First-principles data

r²SCAN+rVV10 run on Pd2Al (Pnma) finished: cohesive energy = 5.04 eV per atom
r²SCAN+rVV10 run on K3Nb2AsSe11 (Cc) finished: cohesive energy = 3.74 eV per atom